Computed values

Within HSE06, Cr₂Ti₇O₁₇ in P-1 is found to have a sizes of the largest moments within atomic spheres (Cr) of 2.40 μB. Within HSE06, ordered Sr₀.₇₅Ca₀.₂₅VO₃ in Cm is found to have a sizes of the largest moments within atomic spheres (V) of 0.77 μB. Within HSE06, BaLuCo₄O₇ in Cc is found to have a sizes of the largest moments within atomic spheres (Co) of 2.85 μB and a sizes of the largest moments within atomic spheres (O) of 0.23 μB. Within HSE06, Sr₂FeAsO₆ in Fm-3m is found to have a sizes of the largest moments within atomic spheres (Fe) of 4.02 μB. YPa2S3 in I4/mmm was studied in HSE06, where its sizes of the largest moments within atomic spheres (Pa) equals 0.81 μB. Within HSE06, Cs₄CuP₂ in R-3m is found to have a sizes of the largest moments within atomic spheres (Cu) of 0.15 μB and a sizes of the largest moments within atomic spheres (P) of 0.15 μB. RaMnP₂O₇ in P-1 was studied in HSE06, where its sizes of the largest moments within atomic spheres (Mn) equals 4.19 μB. Within HSE06, CuMgO₂ in I4₁/amd is found to have a sizes of the largest moments within atomic spheres (Cu) of 0.70 μB.